{"formula": "UTcB4", "sg": "Cmmm", "xc": "r2SCAN meta-GGA", "density [g/cm³]": 10.23, "cohesive energy [eV/atom]": 6.70}
{"formula": "Sc2B2S", "sg": "P-6m2", "xc": "r2SCAN meta-GGA", "density [g/cm³]": 3.69, "energy above competing phases [meV/atom]": 81, "cohesive energy [eV/atom]": 5.99, "states at Fermi level [per eV per atom]": 0.39}
{"formula": "AgCuO2", "sg": "C2/m", "xc": "r2SCAN meta-GGA", "density [g/cm³]": 7.03, "energy above competing phases [meV/atom]": 28, "cohesive energy [eV/atom]": 3.59, "states at Fermi level [per eV per atom]": 0.15}
{"formula": "ordered Mg0.8Zn0.2Zr", "sg": "P4/mmm", "xc": "r2SCAN meta-GGA", "density [g/cm³]": 4.72, "energy above competing phases [meV/atom]": 11, "cohesive energy [eV/atom]": 3.73, "states at Fermi level [per eV per atom]": 0.66}